monoclinic Cs1 F1 O2 Te1 [P21/c, monoclinic] by derived from HSE06, and from the study of self-trapping (r2SCAN+rVV10, with the carrier's self-interaction removed), with any spin-orbit correction => theoretical separation of the self-trapped hole level from the CBM (any SOC correction included in the gap) 2.67 eV
triclinic F48 Ge1 Hf1 Mg7 Sn7 [P1, triclinic] by derived from HSE06, and from the study of self-trapping (r2SCAN, with the carrier's self-interaction removed), with any spin-orbit correction => theoretical separation of the self-trapped hole level from the CBM (any SOC correction included in the gap) 1.46 eV